First-principles data

r²SCAN+rVV10 run on rhombohedral EuSn₂P₂ (space group #166) finished: average QTAIM charge of Eu = 1.36 e, average QTAIM charge of Sn = 0.61 e, average QTAIM charge of P = -1.29 e
r2SCAN run on rhombohedral TlBe₂PuF₈ (space group #148) finished: me* (DOS) = 41 m₀, conduction band effective density of states Nc at room temperature = 6.6e+21 per cm³, energy distance to the next-lowest conduction band with the same spin orientation = 0.00 eV, energy separation to the opposite-spin conduction band minimum = 1.58 eV, hole DOS mass mdh = 27 m₀, NV (300 K) = 3.5e+21 per cm³
r2SCAN run on alpha-RuP4 (space group P21/c), at 300 K finished: a-axis phonon thermal conductivity κph = 21 W/(m K), LTC along the b-axis = 19 W/(m K), lattice thermal conductivity along the c axis = 24 W/(m K)
optB88-vdW run on In6PAs2Sb3 (space group P3m1), Ge substituting for As (site 2 of 2), 1 in 6 finished: substitution energy = 0.88 eV
r²SCAN with HSE06 band edges run on tetragonal CaAg₂O₄ (space group #88), N atom occupying an O lattice site, Δμ from equilibrium with the host's decomposition products finished: defect formation energy with EF halfway between the VBM and CBM = 4.31 eV
r2SCAN run on monoclinic Na₃Mn₂TaS₆ (space group #12) finished: me* (DOS) = 2.2 m₀, conduction band effective density of states Nc at room temperature = 8.3e+19 per cm³, energy distance to the next-lowest conduction band with the same spin orientation = 0.32 eV, hole effective mass = 1.1 m₀, hole DOS mass mdh = 1.1 m₀, NV (300 K) = 2.9e+19 per cm³
r²SCAN+rVV10 run on ScTeSe (space group Cmcm) finished: N(EF) = 0.20 per eV per atom
r2SCAN run on CaNiAs (space group I41md) finished: Ni quadrupolar coupling constant CQ (absolute value) = 9.49 MHz, highest Ni NQR frequency = 4.77 MHz, EFG tensor eigenvalue Vzz for As = 1.61 ×10²¹ V/m², electric field gradient asymmetry η at the arsenic nucleus = 0.64, As quadrupolar coupling constant CQ (absolute value) = 12.1 MHz, highest As NQR frequency = 6.44 MHz